Compound & Space group & Functional & Result \\
\hline
Cd2 K2 O1 Se2 & C2/m, #12 & r²SCAN+rVV10 & mean phonon frequency (K) 113 cm-1; mean phonon frequency (Cd) 110 cm-1; mean phonon frequency (O) 300 cm-1; mean phonon frequency (Se) 125 cm-1 \\
Na3SbO3 & I-43m & r2SCAN & mean phonon frequency (Na) 204 cm-1; mean phonon frequency (Sb) 165 cm-1; mean phonon frequency (O) 375 cm-1 \\